{"formula": "Pb2O(SeO4)", "sg": "C2/m", "case": "electrons", "xc": "r2SCAN + SOC", "highest power factor over relaxation time (300 K) [×10¹⁰ W/(m K² s)]": 6.0, "highest power factor over relaxation time (600 K) [×10¹⁰ W/(m K² s)]": 15, "highest power factor over relaxation time (900 K) [×10¹⁰ W/(m K² s)]": 26}
{"formula": "BaAu6Sn4", "sg": "P-6", "xc": "r2SCAN", "field gradient Vzz (Ba) [×10²¹ V/m²]": -4.28, "field gradient's asymmetry (Ba)": 0.00, "quadrupole coupling size (Ba) [MHz]": 24.4, "highest NQR line (Ba) [MHz]": 12.2}
{"formula": "Ag2ZnI4", "sg": "P-42m", "xc": "optB88-vdW", "calculated band gap [eV]": 1.8}
{"formula": "Ba5Ge2In", "sg": "No. 140", "xc": "r2SCAN", "formation energy [eV per atom]": -0.6}
{"formula": "BaCaFe2O5 (211)", "sg": "No. 123", "xc": "r2SCAN+U", "surface energy [J/m²]": 1.1}
{"formula": "C24H26N4O6S2", "sg": "No. 2", "xc": "r2SCAN+rVV10", "shear modulus [GPa]": 4.8, "Young's modulus [GPa]": 12.9, "Poisson ratio": 0.34, "density [g/cm³]": 1.54, "hydrostatic bulk modulus [GPa]": 12.7, "universal anisotropy index": 13}
{"formula": "Ca2CuSi3Zn4", "sg": "No. 115", "xc": "r2SCAN", "resistivity times mean free path along worst axis [×10⁻¹⁶ Ω m²]": 47.9}
{"formula": "Fe8IrNb3", "sg": "No. 156", "xc": "r2SCAN", "bulk modulus [GPa]": 175}
{"formula": "Ba2Mn2S5", "sg": "No. 12", "xc": "r2SCAN", "mean Bader charge (Ba) [e]": 1.51, "mean Bader charge (Mn) [e]": 1.27, "mean Bader charge (S) [e]": -1.11}
{"formula": "Ni4VZn", "sg": "No. 12", "xc": "r2SCAN", "volume [Å³ per atom]": 11}
{"formula": "AgCuIn2Se2Te2 (110)", "sg": "No. 5", "case": "Cu termination above Se, from the bulk band edges", "xc": "r2SCAN+rVV10", "surface ionization energy [eV]": 5.2}
{"formula": "SScSeY", "sg": "No. 8", "xc": "LDA", "remark": "doubtful: it includes the strain energy of another functional's geometry", "energy of mixing from Sc2SeS and Y2SeS in the R3m structure [meV/atom]": 21.48}